Computed values

PET-OMAD-S (machine-learned potential) gives O5TaV [I4mm] a cell volume V (14 atoms) of 237.3 Å³.
rev-vdW-DF2 gives Mo2Te3 [C2/m] a cell volume V (Z = 4) of 491.2 Å³.
optB88-vdW gives ordered GeS0.5Se0.5 [P21/c] a unit-cell volume (16 atoms) of 386.3 Å³.
r2SCAN+rVV10 predicts that Br4FNb [I4/m] has a unit cell volume of 334.7 Å³ and a number of atoms in the cell of 12.
r²SCAN predicts that Nb3O8Ta [Pmmm] has a cell volume of 141.4 Å³, a number of formula units Z of 1 and a volume per atom of 11.79 Å³.
r²SCAN predicts that HgP2Rb4 [R-3m] has a volume of the conventional unit cell (hexagonal axes) of 844.2 Å³, a number of formula units Z of 3 and a volume per atom of 40.20 Å³.
r2SCAN+rVV10 predicts that cubic perovskite caesium cadmium bromide has a unit-cell volume of 165.9 Å³ and a number of atoms in the cell of 5.
PET-OMat-S (machine-learned potential) predicts that Ag6AlGaSn8Sr4 [I-42m] has a volume of the conventional unit cell (40 atoms) of 1043 Å³ and a volume per atom of 26.09 Å³.
r²SCAN gives AgCsF5 [P4/mmm] a unit cell volume (7 atoms) of 141.5 Å³.
r²SCAN gives Co3VY [P-6m2] a unit-cell volume of 354.8 Å³ and a number of formula units Z of 5.
r²SCAN predicts that NbPt [Pmmn] has a unit cell volume of 389.8 Å³ and a number of formula units Z of 12.
HSE gives AuCsSe3 [C2/c] a cell volume V (Z = 4) of 699.0 Å³ and a volume per atom of 34.95 Å³.
WC gives δ-tungsten mononitride [P-6m2] a unit cell volume (Z = 1) of 20.31 Å³.
r²SCAN gives BeCsSb [P63/mmc] a unit cell volume (6 atoms) of 193.4 Å³.
r²SCAN predicts that cubic perovskite sodium tantalum oxide has a volume of the unit cell (5 atoms) of 61.57 Å³.
GGA-PBE gives Al8GaInP10 [Pm] a unit cell volume (20 atoms) of 427.2 Å³.
r²SCAN predicts that CNTl [R3m] has a unit-cell volume (hexagonal axes) of 182.4 Å³ and a number of formula units Z of 3.
GGA-PBE gives Ag2CsPt2Sr4 [Immm] a unit cell volume of 647.1 Å³ and a number of formula units Z of 2.
rigid-ion Morse (force field) predicts that ordered Mg0.6Zn0.4O [R-3m] has a volume of the unit cell (hexagonal axes, 30 atoms) of 280.0 Å³.
revPBE gives BaClF [P4/nmm] a unit cell volume of 151.9 Å³ and a number of formula units Z of 2.
GGA-PBE gives Pt4Ge3Si3 [P-6m2] a unit cell volume of 173.2 Å³ and a number of formula units Z of 1.
SevenNet-l3i5 (machine-learned potential) gives Cd3S2Se [Cmc21] a volume of the conventional unit cell of 658.6 Å³, a number of formula units Z of 4 and a volume per atom of 27.44 Å³.
RPBE predicts that AuNi2O4Sb [P2/m] has a conventional cell volume (8 atoms) of 109.6 Å³.
PET-OMat (a learned potential that was trained on PBE), at its own relaxed structure and not DFT's gives gold monoselenide [C2/m] a volume of the unit cell of 253.8 Å³ and a number of atoms in the cell of 8.